DFT results

HSE06 predicts that BaAg2RhCl8 (P-1) has a calculated band gap of 0.00 eV.